First-principles data

Crystal, Symmetry, System, Theory, Remark, Result
sphalerite (zinc(II) sulfide), -, +2% axial strain along [001] at fixed cross-section, vdW-DF3-opt1, -, strain energy 1.658 meV per atom; stress along the uniaxial loading direction (positive for tension) 2.067 GPa
TlSe-type InGaTe2, -, uniaxial strain ε = +3% along [100], MACE-MPA-0 (machine-learned potential), -, strain energy 1.857 meV per atom; stress along the uniaxial loading direction (positive for tension) 0.618 GPa
W3MoS3Se5, P3m1, under biaxial strain of +1% in the (0001) plane, r2SCAN+D3(BJ), -, strain energy 3.134 meV per atom; ⟨σ∥⟩ (tension positive) 2.534 GPa
RuAl2, Fddd, +1.5% axial strain along [010] at fixed cross-section, mBEEF, -, strain energy 2.918 meV per atom; stress along the uniaxial loading direction (positive for tension) 4.926 GPa
D019 Fe3Ga, -, under biaxial strain of +1.6% in the (10-10) plane, PET-OMat-S (machine-learned potential), -, strain energy 4.106 meV per atom; ⟨σ∥⟩ (tension positive) 3.249 GPa
GeSiC2, P-4m2, "+3% biaxial strain in (001), no Poisson relaxation", DFT (PBEsol), -, strain energy 27.86 meV per atom; ⟨σ∥⟩ (tension positive) 12.90 GPa
SnGe4Te5, Cm, +1% uniaxial strain along [100], DFT (PBEsol), -, strain energy 0.375 meV per atom; stress along the uniaxial loading direction (positive for tension) 0.485 GPa
CuAuSn, I4/mmm, under biaxial strain of +1.5% in the (001) plane, MS-PBEl, doubtful, strain energy 2.589 meV per atom
beta-dialuminium titanium pentaoxide, -, uniaxial strain ε = -1.2% along [010], DFT (PBEsol), -, strain energy 1.271 meV per atom; stress along the uniaxial loading direction (positive for tension) -3.334 GPa
Al3P2As, Imm2, +0.8% biaxial strain in the (001) plane, PET-OMAD-S (machine-learned potential), -, strain energy 0.921 meV per atom; ⟨σ∥⟩ (tension positive) 0.864 GPa
AlInO2, I4mm, uniaxial strain ε = -2% along [110], MACE-MPA-0 (machine-learned potential), -, strain energy 4.594 meV per atom; stress along the uniaxial loading direction (positive for tension) -4.797 GPa
In4NPSb2, R3m, "+3% biaxial strain in the (0001) plane, other dimensions held", MACE-MPA-0 (machine-learned potential), -, strain energy 16.44 meV per atom; ⟨σ∥⟩ (tension positive) 2.954 GPa
orthorhombic GeS, Pnma, +4.5% shear strain between [010] and [100], DFT-LDA, doubtful: it relaxed to a cell whose proportions differ from the given one's by over 8%, strain energy 3.793 meV per atom; τ 1.419 GPa
PdSn3, Pmmn, under biaxial strain of +1% in the (001) plane, MACE-MPA-0 (machine-learned potential), -, strain energy 0.909 meV per atom; ⟨σ∥⟩ (tension positive) 0.602 GPa
Sr3SiO, Pnma, +0.75% shear strain between [100] and [010], DFT (PBEsol), -, strain energy 0.163 meV per atom; τ 0.280 GPa
silicon(IV) oxide, Ia-3d, "+1.5% biaxial strain in (111), no Poisson relaxation", BKS (force field), -, strain energy 6.067 meV per atom; ⟨σ∥⟩ (tension positive) 3.618 GPa
Mg2Zn3S2Se3, Imm2, +2% biaxial strain in the (010) plane, PET-OMat-S (machine-learned potential), -, strain energy 5.973 meV per atom; ⟨σ∥⟩ (tension positive) 2.012 GPa
AlBP2, P-4m2, under biaxial strain of -0.5% in the (001) plane, MS2, -, strain energy 0.595 meV per atom; ⟨σ∥⟩ (tension positive) -1.157 GPa
palladium(II) selenite, P2_1/m, under biaxial strain of -2.4% in the (001) plane, r2SCAN+rVV10, -, strain energy 2.248 meV per atom; ⟨σ∥⟩ (tension positive) -1.003 GPa
TaPt2, Cmcm, +3% [001]/[100] shear strain, PET-MAD-S 1.6 (machine-learned potential), -, strain energy 4.828 meV per atom; τ 3.181 GPa
CsPbCO3F, P-6m2, +0.5% biaxial strain in the (0001) plane, PBEsol+SOC, -, strain energy 0.264 meV per atom; ⟨σ∥⟩ (tension positive) 0.481 GPa
Cd3SnSe4, I-42m, uniaxial strain ε = +2% along [100], DFT (PBEsol), -, strain energy 0.640 meV per atom; stress along the uniaxial loading direction (positive for tension) 0.351 GPa
cristobalite-type AlPO4, I-4, -2% biaxial strain in the (001) plane, MS-PBEl, -, strain energy 2.182 meV per atom; ⟨σ∥⟩ (tension positive) -0.730 GPa
Mg2SnPbS2Se2, Cm, uniaxial strain ε = -2% along [001], r2SCAN meta-GGA, -, strain energy 1.748 meV per atom; stress along the uniaxial loading direction (positive for tension) -1.199 GPa
cesium hexafluorobromate(V), R-3m, uniaxial strain ε = -3% along [0001], PET-MAD-S 1.6+D3(BJ) (machine-learned potential), -, strain energy 0.883 meV per atom; stress along the uniaxial loading direction (positive for tension) -0.543 GPa
ZrNiGe half-Heusler, -, under biaxial strain of +3% in the (001) plane, r2SCAN meta-GGA, -, strain energy 25.66 meV per atom; ⟨σ∥⟩ (tension positive) 7.907 GPa
Zn6S2TeSe3, P1, "+1.5% uniaxial strain along [001], other dimensions held", r2SCAN meta-GGA, -, strain energy 1.728 meV per atom; stress along the uniaxial loading direction (positive for tension) 1.649 GPa
MgHg4STe4, Imm2, uniaxial strain ε = -2% along [001], MACE-MPA-0 (machine-learned potential), -, strain energy 1.021 meV per atom; stress along the uniaxial loading direction (positive for tension) -0.461 GPa
U2TlSe6, Immm, under biaxial strain of +3.6% in the (001) plane, CHGNet 0.3.0 (machine-learned potential), doubtful: it relaxed to a cell whose proportions differ from the given one's by over 8%, strain energy 5.607 meV per atom; ⟨σ∥⟩ (tension positive) 0.998 GPa
LaLuCu2O2Se2, P4mm, uniaxial strain ε = -1.6% along [100], DFT (PBEsol), -, strain energy 1.907 meV per atom; stress along the uniaxial loading direction (positive for tension) -2.325 GPa
CaRuCuSi2, I-4m2, under biaxial strain of -1.5% in the (001) plane, PET-OMat-S (machine-learned potential), -, strain energy 3.736 meV per atom; ⟨σ∥⟩ (tension positive) -2.506 GPa
monoclinic BaBiO3, C2/m, "+2% biaxial strain in the (001) plane, other dimensions held", r2SCAN meta-GGA, -, strain energy 10.53 meV per atom; ⟨σ∥⟩ (tension positive) 4.832 GPa